Calculated properties

compound & space group & method & result \\
\hline
NaZnAs & P4/nmm & DFT (PBEsol) & unit-cell volume (6 atoms) 119.7 Å³; volume per atom 19.96 Å³ \\
Yb$_{2}$SO & P4/mmm & DFT (r2SCAN) & unit-cell volume 70.89 Å³; number of formula units Z 1 \\